First-principles data

When Ni4PtMn2Fe [Pmmm] is calculated with HISS (remark: not the ground state), the density of states within about 0.2 eV of the Fermi level is 0.267 states/eV per atom, the spin polarisation near the Fermi level is -17.80 % and the largest spin moment on one atom is 4.291 μB. We ran DFT-r2SCAN on Mo6V [R-3m] and found that its density of states within about 0.2 eV of the Fermi level is 0.498 states/eV per atom. When Mo3V [Fm-3m] (at 5 GPa) is calculated with vdW-DF2, the density of states within about 0.2 eV of the Fermi level is 0.595 states/eV per atom, the mean Fermi velocity is 6.069 10⁵ m/s, the shear modulus (Hill average) is 96.84 GPa, the Young's modulus (Hill average) is 255.4 GPa, the elastic constant C11 is 406.5 GPa and the elastic constant C12 is 148.6 GPa. When Ti2NbGa2 [P4/mbm] is calculated with DFT-PBEsol, the density of states within about 0.2 eV of the Fermi level is 0.970 states/eV per atom, the shear modulus (Hill average) is 66.06 GPa, the Young's modulus (Hill average) is 171.8 GPa, the elastic constant C11 is 243.8 GPa, the elastic constant C12 is 90.54 GPa and the elastic constant C13 is 125.4 GPa. We ran DFT-HSE06 on In3Ca2 [Fdd2] and found that its density of states within about 0.2 eV of the Fermi level is 0.361 states/eV per atom. When the (110) facet of CuRh8 [I4/mmm] (11.3 Å slab) is calculated with optB86b-vdW, the density of states within about 0.2 eV of the Fermi level is 1.723 states/eV per atom. We ran mBEEF on MoCu3Te4 [P-43m] (remark: doubtful: a missing or small moment may come from starting with too little spin, or none) and found that its density of states within about 0.2 eV of the Fermi level is 0.754 states/eV per atom. We ran DFT-HSE06 on InLaS2 [Pmma] and found that its density of states within about 0.2 eV of the Fermi level is 0.221 states/eV per atom. We ran GAM on TaNbC2 [Pmmn] and found that its density of states within about 0.2 eV of the Fermi level is 0.325 states/eV per atom. When PbGe7 [I-42m] is calculated with WC, the density of states within about 0.2 eV of the Fermi level is 0.042 states/eV per atom. When AlPtCuMg [F-43m] is calculated with DFT-r2SCAN, the density of states within about 0.2 eV of the Fermi level is 0.277 states/eV per atom, the mean Fermi velocity is 11.20 10⁵ m/s, the Drude plasma energy (mean over directions) is 8.049 eV and the resistivity times mean free path, ρλ (mean over directions) is 8.679 10⁻¹⁶ Ω m². When PdCa3As4 [Immm] (keeping the Sr3PdAs4 lattice) is calculated with SCAN, the density of states within about 0.2 eV of the Fermi level is 0.271 states/eV per atom. We ran PBEsol+SOC on SnRu2Ba [R-3m] and found that its density of states within about 0.2 eV of the Fermi level is 0.951 states/eV per atom, its largest spin moment on one atom is 0.485 μB and its largest orbital moment on one atom, in size is 0.006 μB. We ran HISS on the (001) surface of Ti2BN [Cmcm] (9.0 Å film) and found that its density of states within about 0.2 eV of the Fermi level is 0.268 states/eV per atom. When V2BC [Amm2] is calculated with DFT-r2SCAN, the density of states within about 0.2 eV of the Fermi level is 0.487 states/eV per atom and the mean Fermi velocity is 4.086 10⁵ m/s. When NbTa2Si [Ama2] is calculated with DFT-r2SCAN, the density of states within about 0.2 eV of the Fermi level is 1.032 states/eV per atom. When CuNi2Sb [P4/mmm] is calculated with DFT-r2SCAN, the density of states within about 0.2 eV of the Fermi level is 0.713 states/eV per atom, the mean Fermi velocity is 4.097 10⁵ m/s, the shear modulus (Hill average) is 56.86 GPa, the Young's modulus (Hill average) is 152.9 GPa, the elastic constant C11 is 238.8 GPa and the elastic constant C12 is 112.1 GPa. When SnV2 [I4/mmm] (ε_biax = +3% in the (001) plane) is calculated with DFT-r2SCAN, the density of states within about 0.2 eV of the Fermi level is 0.565 states/eV per atom, the mean Fermi velocity is 3.336 10⁵ m/s, the energy relative to the unstrained cell is 20.01 meV/atom and the mean in-plane stress, positive in tension is 6.598 GPa. When PuLi3O4 [I4/mmm] is calculated with PBEsol+U (remark: doubtful), the density of states within about 0.2 eV of the Fermi level is 0.273 states/eV per atom and the spin polarisation near the Fermi level is 100 %. We ran DFT-HSE06 on ZnPd3Sr2Ge4 [P-4m2] (-0.5% [001] uniaxial strain) and found that its density of states within about 0.2 eV of the Fermi level is 0.356 states/eV per atom, its energy relative to the unstrained cell is 0.046 meV/atom and its uniaxial stress, positive in tension is -0.366 GPa. When ordered In0.8Ga0.2As0.2Sb0.8 [R3m] (at 1.5 GPa) is calculated with DFT-r2SCAN, the density of states within about 0.2 eV of the Fermi level is 0.032 states/eV per atom. We ran DFT-PBEsol on Al3Cu3Ag2Ni2 [Cm] (at 12 GPa) and found that its density of states within about 0.2 eV of the Fermi level is 0.365 states/eV per atom. When PtTaBr6 [C2/m] is calculated with DFT-HSE06, the density of states within about 0.2 eV of the Fermi level is 0.284 states/eV per atom. We ran DFT-PBEsol on SnInNi [Ima2] (remark: doubtful) and found that its density of states within about 0.2 eV of the Fermi level is 0.490 states/eV per atom. We ran DFT-r2SCAN on SnNi7 [P-6m2] (ε_biax = -1.2% in the (0001) plane) and found that its density of states within about 0.2 eV of the Fermi level is 1.202 states/eV per atom, its spin polarisation near the Fermi level is -68.81 %, its largest spin moment on one atom is 0.770 μB, its energy relative to the unstrained cell is 3.926 meV/atom and its mean in-plane stress, positive in tension is -4.381 GPa. When LaRhSn3 [I4mm] is calculated with DFT-PBEsol, the density of states within about 0.2 eV of the Fermi level is 0.369 states/eV per atom, the shear modulus (Hill average) is 28.89 GPa, the Young's modulus (Hill average) is 77.90 GPa, the elastic constant C11 is 137.7 GPa, the elastic constant C12 is 53.62 GPa and the elastic constant C13 is 63.94 GPa. We ran DFT-PBEsol on Zn2AgBa [Fm-3m] (keeping the BaMgZn2 lattice) and found that its density of states within about 0.2 eV of the Fermi level is 0.850 states/eV per atom, its mean Fermi velocity is 4.293 10⁵ m/s, its Drude plasma energy (mean over directions) is 4.536 eV and its resistivity times mean free path, ρλ (mean over directions) is 11.43 10⁻¹⁶ Ω m². When the (11-20) facet of IrB (iridium monoboride) [P-6m2] (7.5 Å slab) is calculated with SOGGA, the density of states within about 0.2 eV of the Fermi level is 0.478 states/eV per atom. When W3Ta2V [P4/mmm] (keeping the TiTa2W3 lattice) is calculated with DFT-r2SCAN, the density of states within about 0.2 eV of the Fermi level is 0.824 states/eV per atom, the Drude plasma energy (mean over directions) is 7.171 eV, the Drude plasma energy (in the basal plane) is 7.442 eV, the Drude plasma energy (along c) is 6.595 eV, the resistivity times mean free path, ρλ (mean over directions) is 6.681 10⁻¹⁶ Ω m² and the resistivity times mean free path, ρλ (in the basal plane) is 6.162 10⁻¹⁶ Ω m². When the (101) facet of tetragonal triuranium silicide (7.3 Å slab) is calculated with DFT-PBEsol, the density of states within about 0.2 eV of the Fermi level is 2.877 states/eV per atom. We ran DFT-HSE06 on a slab cut parallel to the (010) plane of Ga3PtRu2 (roughly 13 Å in thickness, a {110} face of the cubic parent, outermost ruthenium substituted with iridium) and found that its density of states within about 0.2 eV of the Fermi level is 0.173 states/eV per atom. We ran SCAN on LaRu2Al2B [P4/mmm] and found that its density of states within about 0.2 eV of the Fermi level is 0.334 states/eV per atom.